- Sn2CaRb3Cl9 (P-3m1): r2SCAN+rVV10 E_hull 69 meV per atom, E_coh per atom 3.50 eV/atom, crystal density 2.90 g/cm^3, formation energy per atom including spin-orbit coupling -1.936 eV/atom
- CsMnCrC6N6 (F-43m): r2SCAN meta-GGA E_hull 244 meV per atom, E_coh per atom 5.51 eV/atom, crystal density 2.09 g/cm^3
- La2TeO5 (P2_1/c): r2SCAN meta-GGA E_hull 92 meV per atom, E_coh per atom 5.79 eV/atom, crystal density 6.29 g/cm^3, formation energy per atom including spin-orbit coupling -2.738 eV/atom
- Sc2LiCl6 (R3): r2SCAN meta-GGA E_hull 0.0 meV per atom, E_coh per atom 4.22 eV/atom, crystal density 2.47 g/cm^3
- OsCs2Br6 (Fm-3m): r2SCAN+rVV10 E_hull 0.0 meV per atom, E_coh per atom 3.26 eV/atom, crystal density 5.25 g/cm^3
- CuIrTaO6 (P42nm): r2SCAN meta-GGA E_hull 72 meV per atom, E_coh per atom 5.64 eV/atom, crystal density 9.05 g/cm^3, formation energy per atom including spin-orbit coupling -1.646 eV/atom, cohesive energy E_c including the spin-orbit interaction 5.52 eV/atom
- Ca2RuSbO6 (P21/c): r2SCAN meta-GGA E_hull 62 meV per atom, E_coh per atom 5.18 eV/atom, crystal density 5.60 g/cm^3, formation energy per atom including spin-orbit coupling -2.172 eV/atom
- Pb3BaO4 (P-62c): r2SCAN meta-GGA E_hull 0.0 meV per atom, E_coh per atom 4.41 eV/atom, crystal density 8.13 g/cm^3, formation energy per atom including spin-orbit coupling -1.606 eV/atom
- RbCaIrH6 (F-43m): r2SCAN meta-GGA E_hull 70 meV per atom, E_coh per atom 3.20 eV/atom, crystal density 4.65 g/cm^3, formation energy per atom including spin-orbit coupling -0.539 eV/atom
- VPbCsS4 (P2_1/m): r2SCAN+rVV10 E_hull 0.0 meV per atom, E_coh per atom 4.09 eV/atom, crystal density 4.27 g/cm^3, formation energy per atom including spin-orbit coupling -1.031 eV/atom
- Fe3P2O11H3 (Pbcn): r2SCAN+U E_hull 28 meV per atom, crystal density 3.62 g/cm^3; vs experiment: density 3.35 g/cm³ (kryzhanovskite, calculated from X-ray cell)
- SnCrBeF6 (P1): r2SCAN+U+rVV10 E_hull 83 meV per atom, crystal density 3.97 g/cm^3, formation energy per atom including spin-orbit coupling -2.839 eV/atom
- VTiMnSe2S2 (Cm): r2SCAN meta-GGA E_hull 0.0 meV per atom, E_coh per atom 4.63 eV/atom, crystal density 4.64 g/cm^3
- RhAgCsF6 (P312): r2SCAN meta-GGA E_hull 33 meV per atom, E_coh per atom 3.56 eV/atom, crystal density 4.07 g/cm^3
- TiInPbI6 (P1): r2SCAN+U+rVV10 E_hull 56 meV per atom, crystal density 5.25 g/cm^3, formation energy per atom including spin-orbit coupling -0.685 eV/atom
- C2H5BrN6PbS (P2_1/c): r2SCAN+rVV10 E_hull 262 meV per atom, E_coh per atom 4.07 eV/atom, crystal density 3.57 g/cm^3, formation energy per atom including spin-orbit coupling -0.077 eV/atom
- C20H18I4N4O2 (P-1): r2SCAN+rVV10 E_hull 386 meV per atom, E_coh per atom 4.70 eV/atom, crystal density 2.29 g/cm^3, formation energy per atom including spin-orbit coupling 0.028 eV/atom
- RuAcLiH6 (P-6m2): r2SCAN meta-GGA E_hull 29 meV per atom, E_coh per atom 3.29 eV/atom, crystal density 6.12 g/cm^3, formation energy per atom including spin-orbit coupling -0.465 eV/atom
- Al10Si2O19 (Pm): r2SCAN meta-GGA E_hull 75 meV per atom, E_coh per atom 6.38 eV/atom, crystal density 3.02 g/cm^3; vs experiment: Al5SiO9.5 (alloy, mullite, Pbam): density 3.1 g/cm³ (single crystal, 298 K)
- NaKSO4 (P-3m1): r2SCAN meta-GGA E_hull 34 meV per atom, E_coh per atom 4.30 eV/atom, crystal density 2.72 g/cm^3
- AgBi2SbS5 (Cmc21): r2SCAN+rVV10 E_hull 51 meV per atom, E_coh per atom 3.25 eV/atom, crystal density 6.09 g/cm^3, formation energy per atom including spin-orbit coupling -0.250 eV/atom
- C14H12CuN2O10 (P-1): r2SCAN+rVV10 E_hull 161 meV per atom, E_coh per atom 5.14 eV/atom, crystal density 1.96 g/cm^3
- TlCdTeCl (P3m1): r2SCAN+rVV10 E_hull 63 meV per atom, E_coh per atom 2.68 eV/atom, crystal density 5.85 g/cm^3, formation energy per atom including spin-orbit coupling -0.758 eV/atom
- Ca2NiRhO6 (C2/m): r2SCAN+U E_hull 47 meV per atom, crystal density 4.99 g/cm^3
- C11H11ClN2O3 (P-1): r2SCAN+rVV10 E_hull 345 meV per atom, E_coh per atom 4.82 eV/atom, crystal density 1.60 g/cm^3
- CrVO4-type TiPO4 (Cmcm): r2SCAN+U E_hull 0.0 meV per atom, crystal density 3.50 g/cm^3
- La2GeNbN5 (Cmc21): r2SCAN meta-GGA E_hull 67 meV per atom, E_coh per atom 5.83 eV/atom, crystal density 6.83 g/cm^3
- Pb8O13As2 (C2/m): r2SCAN meta-GGA E_hull 0.0 meV per atom, E_coh per atom 4.22 eV/atom, crystal density 8.04 g/cm^3, formation energy per atom including spin-orbit coupling -1.289 eV/atom
- InSr2NaCl8 (P2/m): r2SCAN+rVV10 E_hull 65 meV per atom, E_coh per atom 3.76 eV/atom, crystal density 2.89 g/cm^3
- Sc2GeS4 (Pnma): r2SCAN meta-GGA E_hull 78 meV per atom, E_coh per atom 4.97 eV/atom, crystal density 3.25 g/cm^3
- La2CuScS5 (Pnma): r2SCAN meta-GGA E_hull 0.0 meV per atom, E_coh per atom 5.49 eV/atom, crystal density 4.74 g/cm^3
- KBiCrCl6 (C2/c): r2SCAN+U+rVV10 E_hull 46 meV per atom, crystal density 3.22 g/cm^3, formation energy per atom including spin-orbit coupling -1.410 eV/atom